Crystal; Space group; Case; Theory; Remark; Result
As3CdMg4SbZn; #156; -; DFT-HSE06; -; computed band gap 0.5 eV
NiAs-type barium monoxide; #194; substitutional K on the Ba site, in the growth that favours it most; r2SCAN with HSE06 band edges; -; "formation energy with Fermi level at valence band top (charge 0) 0.69 eV; formation energy with Fermi level at valence band top (charge -1) 1.13 eV"
BiCoO6Sb; #102; at 300 K; r2SCAN+U; -; "lattice thermal conductivity 14 W/(m K); isotopically pure lattice thermal conductivity 14 W/(m K); lattice thermal conductivity in 100 nm grains 7.8 W/(m K); lattice thermal diffusivity 5.3 mm²/s; isochoric heat capacity 2.65 MJ/(m³ K); heat capacity weighted anharmonic linewidth percent of frequency 1.1"
C11H12O4; #9; -; r2SCAN+rVV10; -; electron effective mass 6.40 electron masses
Ir11Nb4Ta; #38; close pair; r2SCAN+SOC; -; density of states within about 0.4 eV of the Fermi level 0.498 states/eV per atom
InNb2Ni2; #127; -; DFT-r2SCAN; -; resistivity times mean free path along worst axis 30.2 ×10⁻¹⁶ Ω m²
CaAg11Zn; C2/m; Ag and Zn on each other's sites, charge: 0; DFT-r2SCAN; -; energy to exchange two nearby atoms -0.03 eV
Al2GaTa; #139; -; DFT-r2SCAN; -; "density 8.09 g/cm³; energy above competing phases -18 meV/atom; cohesive energy 4.84 eV/atom; states at Fermi level 0.13 per eV per atom"
PtV2; #69; -; PET-OMat-S (machine-learned potential); -; lowest optical phonon at the zone centre (negative if imaginary) 124.6 cm⁻¹
C15 NaPt2; -; -; DFT-r2SCAN; -; "interband ε2 (0.5 eV) 19; interband ε2 (0.75 eV) 49; interband ε2 (1 eV) 32; interband ε2 (1.25 eV) 31; interband ε2 (1.5 eV) 45; interband ε2 (2 eV) 24"
O2Sn3Sr9; #164; F in an interstitial position; a hydrogen-like model (on r2SCAN's band mass); a hydrogen-like estimate; "defect's donor level, below the conduction-band bottom 0.00 eV; defect's deepest level, from the nearer band edge 0.00 eV"
AlFe6Ge; #187; spins alternating (0001) planes; PBEsol+SOC; -; magnetic moment 0.0 μB per atom